crystal, space group, method, result
KMgAs, P4/nmm, PBE, unit cell volume 164.8 Å³; number of atoms in the cell 6
LiInTiS4, Imma, r2SCAN, unit cell volume (Z = 4) 574.8 Å³
TaPt3, Pm-3m, EAM (force field), unit cell volume (Z = 1) 63.38 Å³
wurtzite MgS, P63mc, LDA, unit cell volume 89.70 Å³; number of atoms in the cell 4
SrCaScAgTe4, P2/m, PBEsol, unit cell volume 234.9 Å³; number of formula units Z 1
In3Ga2Sb5, R3m, PBEsol, "unit cell volume (hexagonal axes, 30 atoms) 965.9 Å³; volume per atom 32.20 Å³"
ZrV2H4, I4_1/a, PBE, unit cell volume (28 atoms) 234.7 Å³
dimolybdenum carbide (Mo2C), Pbcn, PBEsol, unit cell volume (12 atoms) 146.4 Å³
La2Zn, C2/m, r2SCAN, unit cell volume 360.6 Å³; number of formula units Z 4
TaMo2CN2, Cm, r2SCAN, unit cell volume (12 atoms) 125.0 Å³
LiCdIn, P-6m2, r2SCAN, unit cell volume (3 atoms) 65.64 Å³
ZnWN2, R3m, r2SCAN, "unit cell volume (hexagonal axes, 12 atoms) 126.8 Å³"
4H-silicon carbide, -, r2SCAN, unit cell volume (Z = 4) 82.59 Å³
W3MoS7O, Pm, PET-OMAD-S+D3(BJ) (machine-learned potential), unit cell volume 191.1 Å³; number of atoms in the cell 12
Sr2CoAg, P4/mmm, PET-OMat-S (machine-learned potential), unit cell volume 109.3 Å³; number of formula units Z 1
LaAgCdSb2, P3m1, optB88-vdW, unit cell volume 148.8 Å³; number of atoms in the cell 5
palladium(II) selenide (PdSe), P4_2/mmc, HSE06, unit cell volume (4 atoms) 87.59 Å³
LuScSi2O7, C2, PBEsol, unit cell volume 262.4 Å³; number of formula units Z 2
CeFe2GeN, Cmcm, r2SCAN, unit cell volume (20 atoms) 298.0 Å³
MoSnSe4, Imm2, rev-vdW-DF2, unit cell volume 287.1 Å³; number of formula units Z 2; volume per atom 23.92 Å³
NiIrF6, P-31c, r2SCAN+U, unit cell volume 189.8 Å³; number of atoms in the cell 16; volume per atom 11.86 Å³
Ta3Ge, Cmcm, r2SCAN, unit cell volume 277.6 Å³; number of formula units Z 4; volume per atom 17.35 Å³
In4P3As, R3m, PBEsol, unit cell volume (hexagonal axes) 626.0 Å³; number of formula units Z 3
CdZnF5, C2/c, r2SCAN, unit cell volume 383.3 Å³; number of atoms in the cell 28